Simulation summary

Sr2Co(SeO3)3 (P-1) was studied in r2SCAN+U, where its nearest neighbours (Se–O) equals 1.68 Å, its nearest neighbours (Co–O) equals 2.05 Å and its nearest neighbours (Sr–O) equals 2.51 Å.

Within r²SCAN, the W_Hf–V_O pair in monoclinic HfO2 (P21/c, No. 14) (remark: some electrons of W_Hf–v_O(-3) may be the host's own) is found to have a binding energy (positive if they attract) (W_Hf(-1) + v_O(-2) → W_Hf–v_O(-3)) of 2.32 eV.

CuAg4Au4 (I4/mmm) was studied in r²SCAN, where its mean Bader charge (Cu) equals 0.27 e, its mean Bader charge (Ag) equals 0.16 e and its mean Bader charge (Au) equals -0.23 e.

Within r²SCAN, the (101) surface of Co2ZnGa (I4/mmm) (ending in half a plane of Zn over Co) is found to have an outer atoms move out from slab middle (Zn) of -0.02 Å.

Within r²SCAN, Mg2Au5 (C2/c) is found to have a resistivity times mean free path along worst axis of 15.9 ×10⁻¹⁶ Ω m².

Within PET-OMat-S (machine-learned potential), Pb4SSeTe2 (Imma, No. 74) (Imma order with 46% unlike pairs) is found to have an energy relative to the Cmmm order of -36.26 meV/atom.

Sr5Ca2Sn3N2 (Cmmm, No. 65) was studied in r²SCAN, where its nearest neighbours (Sr–N) equals 2.45 Å, its nearest neighbours (Ca–N) equals 2.52 Å, its nearest neighbours (Sn–Sn) equals 3.27 Å and its nearest neighbours (Ca–Sn) equals 3.51 Å.

Within r2SCAN+U+rVV10, NaCaVCl6 (P-31c, No. 163) is found to have a magnetic moment of 0.22 μB/atom.

Pd2Te3Se (C2/m, No. 12) was studied in r2SCAN+rVV10, where its colour CIELAB (L*) equals 82, its colour CIELAB (a*) equals 0.00, its colour CIELAB (b*) equals -1 and its colour CIELAB (C*) equals 1.

Heusler Pd2ZrSn was studied in r²SCAN (remark: has imaginary modes), where its most imaginary phonon frequency equals -32 cm-1 and its highest phonon frequency equals 186 cm-1.

PtAuGa2 (C2/m, No. 12) was studied in r²SCAN, where its bulk modulus equals 122 GPa.

N_Te in skippenite (Bi2TeSe2) (R-3m, No. 166) was studied in HSE, where its transition level above valence band (+1/-1) equals 0.23 eV and its transition level below conduction band (+1/-1) equals 0.96 eV.